Calculated properties

Y₄ScAu₅ (P4/mmm, tetragonal) was studied in r2SCAN, where its shear modulus equals 35.7 GPa, its Young's modulus equals 95.4 GPa, its Poisson's coefficient ν equals 0.34, its ρ equals 10.3 g/cm^3, its bulk modulus B equals 98.4 GPa and its universal anisotropy index (5G_V/GR + KV/KR − 6) equals 0.01.
Ti2CoAl3 (P63/mmc) was studied in r2SCAN, where its shear modulus equals 100 GPa, its Young's modulus equals 241 GPa, its Poisson's coefficient ν equals 0.20, its ρ equals 4.42 g/cm^3, its bulk modulus B equals 135 GPa and its universal anisotropy index (5G_V/GR + KV/KR − 6) equals 0.01.
Within r2SCAN, Ni₃VSe₄ (P4̄3m, cubic) is found to have a shear modulus of 22.4 GPa, a Young's modulus of 57.3 GPa, a Poisson's coefficient ν of 0.28, a ρ of 5.62 g/cm^3, a bulk modulus B of 43.4 GPa and a universal anisotropy index (5G_V/GR + KV/KR − 6) of 0.33.
Within r2SCAN, ScZr₂B₄C (P6₃/mmc, hexagonal) is found to have a shear modulus of 204 GPa and a Young's modulus of 465 GPa.
Within r2SCAN, CoAl3 (C2/m) is found to have a shear modulus of 91.6 GPa, a Young's modulus of 223 GPa, a Poisson's coefficient ν of 0.22, a ρ of 4.07 g/cm^3, a bulk modulus B of 130 GPa and a universal anisotropy index (5G_V/GR + KV/KR − 6) of 0.09.
Ru₃IrO₈ (Immm, orthorhombic) was studied in r2SCAN, where its shear modulus equals 108 GPa and its Young's modulus equals 285 GPa.
Within r²SCAN+rVV10, AlPTe₄ (P4̄2c, tetragonal) is found to have a shear modulus of 7.7 GPa, a Young's modulus of 20.4 GPa, a Poisson's coefficient ν of 0.31, a ρ of 4.53 g/cm^3, a bulk modulus B of 18.1 GPa and a universal anisotropy index (5G_V/GR + KV/KR − 6) of 4.7.
Within r2SCAN, Sr6ZnAl (I4/mmm) is found to have a shear modulus of 12.3 GPa, a Young's modulus of 30.0 GPa, a Poisson's coefficient ν of 0.22, a ρ of 3.01 g/cm^3, a bulk modulus B of 17.6 GPa and a universal anisotropy index (5G_V/GR + KV/KR − 6) of 0.22.
MgHfRuRh (F4̄3m, cubic) was studied in r2SCAN, where its shear modulus equals 80.1 GPa, its Young's modulus equals 208 GPa, its Poisson's coefficient ν equals 0.30, its ρ equals 10.7 g/cm^3, its bulk modulus B equals 171 GPa and its universal anisotropy index (5G_V/GR + KV/KR − 6) equals 0.02.
SrLaMgZn (F4̄3m, cubic) was studied in r2SCAN, where its shear modulus equals 19.5 GPa, its Young's modulus equals 48.6 GPa, its Poisson's coefficient ν equals 0.25, its ρ equals 4.29 g/cm^3, its bulk modulus B equals 32.0 GPa and its universal anisotropy index (5G_V/GR + KV/KR − 6) equals 0.65.
Within r2SCAN, GdRu₃B₂ (P6/mmm, hexagonal) is found to have a shear modulus of 100 GPa and a Young's modulus of 262 GPa.
ZrTiAs₂Te₂ (Imm2, orthorhombic) was studied in r2SCAN, where its shear modulus equals 63.7 GPa, its Young's modulus equals 152 GPa, its Poisson's coefficient ν equals 0.19, its ρ equals 6.94 g/cm^3, its bulk modulus B equals 81.6 GPa and its universal anisotropy index (5G_V/GR + KV/KR − 6) equals 0.25.